Calculated properties

According to r2SCAN with HSE06 band edges, oxygen-site nitrogen in hexagonal perovskite BaNiO3 (under the most favorable growth conditions for the defect) has an E_form at the VBM (q = +1) of 2.08 eV, an E_form at the VBM (q = 0) of 3.31 eV and an E_form at the VBM (q = -1) of 5.87 eV.

According to HSEsol, VWRhPt (Pmmm) (remark: without LO-TO splitting) has a highest optical phonon frequency at Γ of 252 cm⁻¹.

According to HSE06 hybrid DFT, AgAu7CuSn2 (Cm) has a computed band gap of 0.00 eV.

At the r2SCAN meta-GGA level, Mg6Ge2C3 (C2/m) (temperature: 300) shows a κ_L,c(300 K) from DFT (r2SCAN) + phonon BTE of 2.94 W m⁻¹ K⁻¹.

At the r2SCAN meta-GGA level, Mg2Sn3O8 (C2/m) shows a modulus of elasticity in shear of 55.2 GPa, a modulus of elasticity of 145 GPa, a Poisson's ratio of 0.31, a ρ of 5.47 g cm⁻³, a bulk modulus of elasticity of 123 GPa and a universal anisotropy of 2.1.

According to r2SCAN meta-GGA, Lu3Ir2Hg (P4/mmm) has a shortest Lu–Ir bond length of 2.87 Å and a shortest Lu–Hg bond length of 3.15 Å.

According to HSE06 with spin–orbit coupling, electrons in MgSnF6 (R-3) has a thermoelectric power at 600 K and a carrier density of 1e+18 cm⁻³ of -528 μV K⁻¹, a thermoelectric power at 600 K and a carrier density of 1e+19 cm⁻³ of -332 μV K⁻¹, a thermoelectric power at 600 K and a carrier density of 1e+20 cm⁻³ of -150 μV K⁻¹ and a thermoelectric power at 600 K and a carrier density of 1e+21 cm⁻³ of -41 μV K⁻¹.

According to r2SCAN meta-GGA, Pd5AgP (P4/mmm) has an Eliashberg coupling constant λ of 0.21, a percentage of the electron-phonon coupling constant λ from the three lowest branches of 29 %, a superconducting transition temperature of 0.00 K, an anisotropic superconducting transition temperature of 0.00 K, a phonon-enhanced Sommerfeld coefficient of 7.5 mJ/(K² mol of formula units) and a D(E_F) including both spins of 0.38 per eV per atom.

According to r2SCAN meta-GGA, the ordered NiGe0.75Si0.25 (100) surface (Pm) (Ge termination above 2 Ni) has an E_vac − E_F of 4.82 eV.

According to r2SCAN meta-GGA, MgAlB15C (P21/c) (NSP calculation) has a cell volume per atom of 7.8 A^3/atom.

According to r2SCAN with HSE06's shift, amorphous Ge35Sb16Se49 (remark: a learned potential made the glass) has a n(1550 nm) of 3.878.

According to r2SCAN+rVV10, ordered SnSe0.5Te0.5 (Cm) (+1% [100] uniaxial strain) has a unit cell dimension a of 12.09 Å, a unit cell dimension b of 4.320 Å, a c of 4.630 Å, a ρ of 6.098 g cm⁻³, a mean nearest-neighbour distance of 2.805 Å and a shortest Te–X distance (X in the first shell) of 2.976 Å.